## rock salt hafnium nitride (space group Fm-3m)
PBE results
conventional cell volume (Z = 4): 94.07 Å³
volume per atom: 11.76 Å³